First-principles data

* RuCuZn₂ [P4/mmm, tetragonal]: r2SCAN magnetic moment per atom 0.00 Bohr magnetons per atom
* Cu₂ScCrO₄ [P3̄m1, trigonal]: r2SCAN+U magnetic moment per atom 0.38 Bohr magnetons per atom
* RuGaCl₆ [R3̄, rhombohedral]: PBEsol magnetic moment per atom 0.12 Bohr magnetons per atom
* CuAu-I-type PtMn: LDA magnetic moment per atom 0.00 Bohr magnetons per atom